Calculated properties

r²SCAN predicts that SrCa2MgAu4 (space group R-3m) has an interband ε2 (3 eV) of 6.9 and an interband ε2 (5 eV) of 4.1.
DD-RSH-CAM predicts that P vacancy in chalcopyrite Ga2AsP (space group I-42d) (remark: further charges may be stable) has a transition level above valence band (+3/+1) of 0.03 eV, a transition level below conduction band (+3/+1) of 2.10 eV, a transition level above valence band (+1/-1) of 0.93 eV, a transition level below conduction band (+1/-1) of 1.20 eV, a transition level above valence band (-1/-3) of 1.97 eV and a transition level below conduction band (-1/-3) of 0.16 eV.
r²SCAN gives Rb2KRhF6 (space group Fm-3m) a mean Bader basin volume (Rb) of 27.0 Å³, a mean Bader basin volume (K) of 17.0 Å³, a mean Bader basin volume (Rh) of 11.7 Å³ and a mean Bader basin volume (F) of 15.6 Å³.
r²SCAN predicts that Ni3N (space group P-6m2) (on the lattice of Mn3N) has a lowest optical phonon at the zone centre (negative if imaginary) of 122.7 cm⁻¹.
r²SCAN gives the GdRu2Al10 (1 1 1) surface (space group Cmcm, no. 63) (1.5 Al (out of 2 Al) termination above 2 Al and GdAl and, on the other side, 0.5 Al (out of 2 Al) termination above 2 Al, Al and Al) a mean surface energy of 1.74 J/m² and a mean tensile surface stress averaged over directions of 1.3 N/m.
r2SCAN+U and HSE06 gives Ni4TiGeO8 (space group F-43m, no. 216) an electronic permittivity of 4.41, an ionic permittivity of 4.93, a refractive index of 2.10, a birefringence of 0.000, a reflectance below the gap of 0.126 and an electronic polarisability of 18.1 Å³ per formula unit.
r²SCAN gives CaY2Ag3In3 (space group Amm2, no. 38) a unscreened plasma energy of free electrons of 3.69 eV, a least unscreened plasma energy over polarisations of 2.67 eV, a lowest plasmon of 11.03 eV, a plasmonic quality −ε1/ε2 at 633 nm of 0.23, a sunlight absorbed by an opaque piece of 41 % and a daylight through a 10 nm film of 28 %.
r2SCAN+rVV10 gives NbPdS3 (space group Immm) a theoretical band gap of 0.0 eV.
r2SCAN shifted to the HSE06 gap gives Li6TlIrO6 (space group R-3m) a refractive index at long wavelengths of 2.45, an electronic permittivity of 5.98, a refractive index at 589 nm of 2.44, a birefringence at long wavelengths of 0.181, a birefringence at 589 nm of 1.474 and an onset of direct absorption at 1 per μm of 1.62 eV.
r²SCAN predicts that ZrNbN2 (space group R-3m, no. 166) has a redness a* less yellowness b* of -4.9.
r²SCAN predicts that SrZnSi (space group P-6m2, no. 187) (on the lattice of LaZnSi) has a density of states within about 0.2 eV of the Fermi level of 0.305 states/eV per atom, a mean Fermi velocity of 3.938 10⁵ m/s, a shear modulus (Hill average) of 47.79 GPa, a Young's modulus (Hill average) of 116.1 GPa, an elastic constant C11 of 153.2 GPa and an elastic constant C12 of 34.15 GPa.
HSE gives a (10-10)-oriented film of CaLa2Te3 (about 12 Å thick ({211} on the underlying cubic axes)) a theoretical band gap of 0.0 eV.
r2SCAN+U predicts that Fe3W(PO4)6 (space group R3, no. 146) has a log moment slope with log volume of 0.35 and a hydrostatic bulk modulus of 43.7 GPa.
HSE gives Ca3CoC4 (space group C2/m, no. 12) a lowest optical phonon at the zone centre (negative if imaginary) of 91.05 cm⁻¹.
r²SCAN predicts that Co4RhPt3 (space group P4/mmm, no. 123) has a density of 14.50 g/cm³, an energy above competing phases of 15 meV/atom, a cohesive energy of 5.28 eV/atom and a states at Fermi level of 0.74 per eV per atom.
r²SCAN predicts that AgNbS3 (space group Cmcm, no. 63) (at 300 K) has a median speed (heat carriers along the best direction) of 2.1 km/s and a median lifetime (heat carriers along the best direction) of 3.8 ps.